Computed values

| compound | case | method | margin from the conduction edge up to the lowest empty d level by G0W0 from r2SCAN [eV] |
|---|---|---|---|
| pyrophanite (MnTiO3) | start: r²SCAN | spin-polarised G0W0@r²SCAN | 0.00 |